At the r2SCAN+rVV10 with HSE06 band edges level, a lithium interstitial in alpha-V2O5 in Pmmn (remark: further charges may be stable) shows a zero-phonon line energy E_ZPL for capture of a hole by the defect with charge 0 of 2.83 eV, an E_rel (h⁺ capture at q = 0) of 0.39 eV, a mean phonon energy ħω for hole capture at q = 0 of 80 meV, a lower bound to the Huang-Rhys S factor for hole capture at a centre in charge state 0 of 4.8, a ΔEb (classical, nonradiative hole capture, q = 0) of 3.87 eV and a vertical emission energy for radiative hole capture by the 0 state of 2.45 eV. According to r2SCAN shifted to the HSE06 gap, BiScB2O6 in R-3 has a static refractive index n(0) of 1.98, an ε_inf of 3.93, a real part of the complex refractive index at 589 nm of 2.03, an optical birefringence (λ → ∞) of 0.072, a birefringence value (Δn) at λ = 589 nm of 0.077 and an Abbe number Vd of 32. According to r2SCAN+rVV10, ScLa3Te6 in Pnnm has a splitting of the top two valence bands of 0.12 eV. According to BLYP, ZnNi2Sc3 in P4/mmm has a formation energy per atom of -0.52 eV atom⁻¹. At the DFT (PBEsol) level, Rh2MgYGe2 in P-3m1 (remark: without LO-TO splitting) shows a top zone-centre optical mode of 336 cm^-1. According to r2SCAN+rVV10, Fe2Te in P-3m1 has a site-projected magnetic moment of Te of 0.04 Bohr magnetons. At the r2SCAN+D3(BJ)-ATM level, WIn6O12 in R-3 (+3% biaxial strain parallel to (0001)) (remark: without LO-TO splitting) shows a top zone-centre optical mode of 818 cm^-1. According to r2SCAN+rVV10, CdTl2KCl5 in Immm has an average Bader volume of K of 24.8 Å³, an average Bader volume of Tl of 32.5 Å³, an average Bader volume of Cd of 14.9 Å³ and an average Bader volume of Cl of 32.2 Å³. At the r2SCAN+rVV10 level, Re(0001) in contact with Ca-ended orthorhombic perovskite-type CaZrO3(010) shows an interfacial separation of 2.31 Å. At the r2SCAN+rVV10 level, NpBa2Cs3S6 in C2/m shows a formation energy per atom of -1.86 eV atom⁻¹. According to r2SCAN+rVV10 shifted to the HSE06 gap, C18H14O2 in P-1 has a 589 nm refractive index along an indicatrix axis inclined at 49° to a of 1.67, a refractive index at 589 nm in a direction 32° from the b axis of 2.08 and a n(589 nm) at 39° from c of 2.29. At the r2SCAN meta-GGA level, Al12Ni7La2 in P-6 shows a reflectivity at 450 nm of 55 %, a reflectivity at 550 nm of 50 %, a reflectivity at 633 nm of 51 % and a reflectivity at 650 nm of 51 %. At the r2SCAN meta-GGA level, ordered Cd0.25Zn0.75Se0.75Te0.25 in P3m1 (+1.5% [11-20] uniaxial strain, lateral dimensions fixed) shows a lowest q = 0 optical phonon frequency ν_opt (minus sign if imaginary) of 28.41 cm^-1. According to DFT (PBEsol), Tl2WO4 in I-42m has an electron effective mass of 0.61 m_e. According to r2SCAN+rVV10, the (10-10) Ca2BaSb2 surface in P-3m1 (top layer a half layer of Ba, then CaSb) has a mean of the two principal surface stresses (tension positive) of -0.2 N/m. At the SOGGA level, BiCaBaF in P4/nmm shows a theoretical band gap of 0.85 eV. At the r2SCAN+rVV10 level, C16H12N2O2 in P21/c shows an electron effective mass of 9.30 m_e. According to r2SCAN+rVV10, a random alloy of In0.492Al0.508P in F-43m has a mixing energy per atom (ΔE_mix) of 10.4 meV per atom, a regular-solution coefficient of the mixing energy of 0.084 eV per shared site, a volumetric mass density of 3.70 g cm⁻³ and a relative excess volume V^E/V_Vegard of -0.5 %. At the SCAN+rVV10 level, TiTe3 in P4/mmm shows a magnetization M of 0.51 μ_B/atom. At the r2SCAN meta-GGA level, Al4Co4Y3 in I-43m shows a formation energy per atom of -0.35 eV atom⁻¹. At the optB88-vdW level, Rh3Ti in Pm-3m (+3% strain applied along the [001] axis) shows a DOS near EF (about ±0.2 eV) of 0.984 states/eV per atom, an avg. Fermi velocity vF of 3.885 10⁵ m/s, an energy relative to the unstrained structure of 9.275 meV per atom and a uniaxial stress (tension positive) of 7.050 GPa. According to PBE0, Ti on Ga's site next to interstitial O in β-Ga2O3 in C2/m has a pairing energy for (Ti_Ga-O_i)²⁺ formed from Ti_Ga⁺ + O_i⁺ (> 0 is attractive) of -0.50 eV, a pairing energy for (Ti_Ga-O_i)⁺ formed from Ti_Ga⁺ + O_i⁰ (> 0 is attractive) of 0.24 eV and a pairing energy for (Ti_Ga-O_i)⁻ formed from Ti_Ga⁺ + O_i²⁻ (> 0 is attractive) of 1.95 eV. At the r2SCAN+rVV10 shifted to the HSE06 gap level, C14H13NO in Pc shows a theoretical absorption edge offset above Eg of 0.04 eV, a direct optical absorption onset E_onset at 10 μm⁻¹ of 3.23 eV and a direct contribution to the absorption coefficient at 589 nm of 0.00 per μm. According to r2SCAN meta-GGA, TaIn3O7 in P-1 has a splitting of the top two valence bands of 0.03 eV.